| compound | symmetry | method | result |
|---|---|---|---|
| Be2Si2Sb3P | C2 | a thermal average over PBEsol's bands (fitted to HSE06's, with spin-orbit coupling) | n-type conductivity effective mass from HSE06 bands 0.426 m0; hole conductivity effective mass (HSE06 bands) 0.297 m0 |
| α-LiAlO2 | R-3m | a thermal average over PBEsol's bands (fitted to HSE06's) | n-type conductivity effective mass from HSE06 bands 0.521 m0 |